Calculations on Sr4ZnTl [P4/mmm] with HSE12s yield a volume of the conventional unit cell of 243.3 Å³ and a number of formula units Z of 1.

Calculations on Al$_{4}$Rh$_{2}$Mn [No. 166] with DFT (PBEsol) yield a unit cell volume (hexagonal axes) of 304.7 Å³ and a number of formula units Z of 3.

With r2SCAN meta-GGA, we obtain for Cd$_{4}$MgBaSb$_{4}$ [No. 10] a unit cell volume of 299.0 Å³, a number of formula units Z of 1 and a volume per atom of 29.90 Å³.

Calculations on Pd$_{3}$Nb$_{3}$Ti$_{3}$ZrHf$_{2}$ [No. 35] with HSE06 hybrid DFT yield a cell volume (24 atoms) of 425.6 Å³.

Calculations on AuCsS [No. 63] with DFT (PBEsol) yield a cell volume V (12 atoms) of 391.1 Å³.

With DFT-LDA, we obtain for Li4SSe [P4/mmm] a volume of the conventional unit cell (6 atoms) of 94.48 Å³.

With DFT (PBEsol), we obtain for GaNi$_{4}$Fe$_{3}$ [No. 139] a unit cell volume of 175.7 Å³, a number of atoms in the cell of 16 and a volume per atom of 10.98 Å³.

With HSE06 hybrid DFT, we obtain for MgBa$_{2}$K$_{3}$Sb$_{3}$ [No. 38] a cell volume (18 atoms) of 677.9 Å³.

Calculations on Mg2HgPb [Fm-3m] with B1WC yield a unit-cell volume (16 atoms) of 360.4 Å³.

With SevenNet-l3i5 (machine-learned potential), we obtain for Zr$_{3}$Hf$_{2}$O$_{10}$ [No. 166] a unit cell volume (hexagonal axes) of 503.4 Å³ and a number of formula units Z of 3.

Calculations on GeSi$_{2}$O$_{2}$ [No. 1] with r2SCAN meta-GGA yield a unit cell volume of 1282 Å³ and a number of formula units Z of 15.

Calculations on PbNa$_{2}$GeSe$_{4}$ [No. 8] with r2SCAN+rVV10 yield a unit cell volume of 395.9 Å³, a number of formula units Z of 2 and a volume per atom of 24.74 Å³.

Calculations on Pb2NbO2(SeO3)2Cl [P21] with DFT (PBE) yield a cell volume of 496.7 Å³ and a number of atoms in the cell of 28.

Calculations on VRu3 [P63/mmc] with SevenNet-l3i5 (machine-learned potential) yield a volume of the unit cell of 110.5 Å³ and a number of formula units Z of 2.

Calculations on SnZn$_{2}$Li$_{6}$Ni$_{6}$Ge [No. 42] with DFT-LDA yield a unit-cell volume of 739.9 Å³ and a number of formula units Z of 4.

Calculations on SnSi2O6 [C222] with DFT (PBE) yield a cell volume (18 atoms) of 297.4 Å³ and a volume per atom of 16.52 Å³.